First-principles data

DFT (r2SCAN) gives Ba2Nb15O32 (space group R-3) a vibrational free energy (50 K) of 64 meV/atom, a vibrational free energy (100 K) of 63 meV/atom, a vibrational free energy (200 K) of 53 meV/atom, a vibrational free energy (298 K) of 37 meV/atom, a vibrational free energy (600 K) of -51 meV/atom and a vibrational free energy (1000 K) of -223 meV/atom.

DFT (r2SCAN) predicts that alpha-cristobalite GeO2 (space group P41212) has a vibrational free energy (50 K) of 79 meV/atom, a vibrational free energy (100 K) of 77 meV/atom, a vibrational free energy (200 K) of 68 meV/atom, a vibrational free energy (298 K) of 51 meV/atom, a vibrational free energy (600 K) of -33 meV/atom and a vibrational free energy (1000 K) of -197 meV/atom.

DFT (r2SCAN) predicts that YZrN2 (space group R-3m) has a vibrational free energy (50 K) of 60 meV/atom, a vibrational free energy (100 K) of 59 meV/atom, a vibrational free energy (200 K) of 51 meV/atom, a vibrational free energy (298 K) of 34 meV/atom, a vibrational free energy (600 K) of -52 meV/atom and a vibrational free energy (1000 K) of -224 meV/atom.

DFT (r2SCAN) gives NiAs-type AlAs (space group P63/mmc) a vibrational free energy (50 K) of 35 meV/atom, a vibrational free energy (100 K) of 32 meV/atom, a vibrational free energy (200 K) of 16 meV/atom, a vibrational free energy (298 K) of -11 meV/atom, a vibrational free energy (600 K) of -135 meV/atom and a vibrational free energy (1000 K) of -358 meV/atom.

DFT (r2SCAN) gives potassium hydrogen selenite (space group P-1) a vibrational free energy (50 K) of 98 meV/atom, a vibrational free energy (100 K) of 95 meV/atom, a vibrational free energy (200 K) of 82 meV/atom, a vibrational free energy (298 K) of 61 meV/atom, a vibrational free energy (600 K) of -36 meV/atom and a vibrational free energy (1000 K) of -215 meV/atom.

r2SCAN+rVV10 gives CsMgBr3 (space group P63/mmc) a vibrational free energy (50 K) of 19 meV/atom, a vibrational free energy (100 K) of 11 meV/atom, a vibrational free energy (200 K) of -19 meV/atom, a vibrational free energy (298 K) of -61 meV/atom, a vibrational free energy (600 K) of -233 meV/atom and a vibrational free energy (1000 K) of -521 meV/atom.

r2SCAN+rVV10 predicts that InAlSb2 (space group R3m) has a vibrational free energy (50 K) of 28 meV/atom, a vibrational free energy (100 K) of 22 meV/atom, a vibrational free energy (200 K) of -1 meV/atom, a vibrational free energy (298 K) of -35 meV/atom, a vibrational free energy (600 K) of -184 meV/atom and a vibrational free energy (1000 K) of -439 meV/atom.

DFT (r2SCAN) predicts that ScCoC2 (space group P4/nmm) has a vibrational free energy (50 K) of 79 meV/atom, a vibrational free energy (100 K) of 78 meV/atom, a vibrational free energy (200 K) of 72 meV/atom, a vibrational free energy (298 K) of 59 meV/atom, a vibrational free energy (600 K) of -13 meV/atom and a vibrational free energy (1000 K) of -164 meV/atom.

r2SCAN+U predicts that MgVO3 (space group Cmcm) has a vibrational free energy (50 K) of 77 meV/atom, a vibrational free energy (100 K) of 76 meV/atom, a vibrational free energy (200 K) of 69 meV/atom, a vibrational free energy (298 K) of 55 meV/atom, a vibrational free energy (600 K) of -20 meV/atom and a vibrational free energy (1000 K) of -175 meV/atom.

DFT (r2SCAN) predicts that Zr2TiO6 (space group P42/mnm) has a vibrational free energy (50 K) of 66 meV/atom, a vibrational free energy (100 K) of 65 meV/atom, a vibrational free energy (200 K) of 57 meV/atom, a vibrational free energy (298 K) of 41 meV/atom, a vibrational free energy (600 K) of -43 meV/atom and a vibrational free energy (1000 K) of -211 meV/atom.

DFT (r2SCAN) gives Mg2GaSbO6 (space group R3) a vibrational free energy (50 K) of 74 meV/atom, a vibrational free energy (100 K) of 73 meV/atom, a vibrational free energy (200 K) of 68 meV/atom, a vibrational free energy (298 K) of 55 meV/atom, a vibrational free energy (600 K) of -17 meV/atom and a vibrational free energy (1000 K) of -168 meV/atom.

DFT (r2SCAN) predicts that Zr3TaC4 (space group Cmmm) has a vibrational free energy (50 K) of 70 meV/atom, a vibrational free energy (100 K) of 69 meV/atom, a vibrational free energy (200 K) of 61 meV/atom, a vibrational free energy (298 K) of 46 meV/atom, a vibrational free energy (600 K) of -35 meV/atom and a vibrational free energy (1000 K) of -197 meV/atom.

DFT (r2SCAN) gives magnesium boron nitride (space group P63/m) a vibrational free energy (50 K) of 91 meV/atom, a vibrational free energy (100 K) of 91 meV/atom, a vibrational free energy (200 K) of 86 meV/atom, a vibrational free energy (298 K) of 77 meV/atom, a vibrational free energy (600 K) of 15 meV/atom and a vibrational free energy (1000 K) of -118 meV/atom.

r2SCAN+rVV10 predicts that ZnSnSbAs (space group R3m) has a vibrational free energy (50 K) of 24 meV/atom, a vibrational free energy (100 K) of 18 meV/atom, a vibrational free energy (298 K) of -43 meV/atom, a vibrational free energy (600 K) of -197 meV/atom and a vibrational free energy (1000 K) of -462 meV/atom.

r2SCAN+U gives BaMn(PO4)2 (space group P-3) a vibrational free energy (50 K) of 89 meV/atom, a vibrational free energy (100 K) of 88 meV/atom, a vibrational free energy (200 K) of 80 meV/atom, a vibrational free energy (298 K) of 66 meV/atom, a vibrational free energy (600 K) of -9 meV/atom and a vibrational free energy (1000 K) of -160 meV/atom.

DFT (r2SCAN) gives NaTiO(AsO4) (space group P21/c) a vibrational free energy (50 K) of 72 meV/atom, a vibrational free energy (100 K) of 71 meV/atom, a vibrational free energy (200 K) of 62 meV/atom, a vibrational free energy (298 K) of 46 meV/atom, a vibrational free energy (600 K) of -38 meV/atom and a vibrational free energy (1000 K) of -204 meV/atom.

r2SCAN+rVV10 gives Ba2ScInS5 (space group Cmc21) a vibrational free energy (50 K) of 33 meV/atom, a vibrational free energy (100 K) of 29 meV/atom, a vibrational free energy (200 K) of 9 meV/atom, a vibrational free energy (298 K) of -20 meV/atom, a vibrational free energy (600 K) of -154 meV/atom and a vibrational free energy (1000 K) of -390 meV/atom.

r2SCAN+rVV10 predicts that γ′-gallium(II) selenide has a vibrational free energy (50 K) of 30 meV/atom, a vibrational free energy (100 K) of 25 meV/atom, a vibrational free energy (200 K) of 5 meV/atom, a vibrational free energy (298 K) of -27 meV/atom, a vibrational free energy (600 K) of -166 meV/atom and a vibrational free energy (1000 K) of -411 meV/atom.

DFT (r2SCAN) gives BaMnP2S8 (space group P-3) a vibrational free energy (50 K) of 44 meV/atom, a vibrational free energy (100 K) of 41 meV/atom, a vibrational free energy (200 K) of 26 meV/atom, a vibrational free energy (298 K) of 1 meV/atom, a vibrational free energy (600 K) of -115 meV/atom and a vibrational free energy (1000 K) of -328 meV/atom.

r2SCAN+U gives AgFe(SeO4)2 (space group C2/m) a vibrational free energy (50 K) of 69 meV/atom, a vibrational free energy (100 K) of 66 meV/atom, a vibrational free energy (200 K) of 54 meV/atom, a vibrational free energy (298 K) of 34 meV/atom, a vibrational free energy (600 K) of -62 meV/atom and a vibrational free energy (1000 K) of -244 meV/atom.

DFT (r2SCAN) predicts that Ba2RhO4 (space group I41/acd) has a vibrational free energy (50 K) of 46 meV/atom, a vibrational free energy (100 K) of 44 meV/atom, a vibrational free energy (200 K) of 29 meV/atom, a vibrational free energy (298 K) of 6 meV/atom, a vibrational free energy (600 K) of -105 meV/atom and a vibrational free energy (1000 K) of -311 meV/atom.

r2SCAN+rVV10 gives copper germanate (space group C2/m) a vibrational free energy (50 K) of 73 meV/atom, a vibrational free energy (100 K) of 71 meV/atom, a vibrational free energy (200 K) of 63 meV/atom, a vibrational free energy (298 K) of 47 meV/atom, a vibrational free energy (600 K) of -35 meV/atom and a vibrational free energy (1000 K) of -199 meV/atom.

DFT (r2SCAN) gives samarium oxysulfide (space group P-3m1) a vibrational free energy (50 K) of 49 meV/atom, a vibrational free energy (100 K) of 47 meV/atom, a vibrational free energy (200 K) of 34 meV/atom, a vibrational free energy (298 K) of 13 meV/atom, a vibrational free energy (600 K) of -92 meV/atom and a vibrational free energy (1000 K) of -288 meV/atom.

DFT (r2SCAN) predicts that CaIr2Ge2 (space group I4/mmm) has a vibrational free energy (50 K) of 31 meV/atom, a vibrational free energy (100 K) of 27 meV/atom, a vibrational free energy (200 K) of 9 meV/atom, a vibrational free energy (298 K) of -21 meV/atom, a vibrational free energy (600 K) of -154 meV/atom and a vibrational free energy (1000 K) of -390 meV/atom.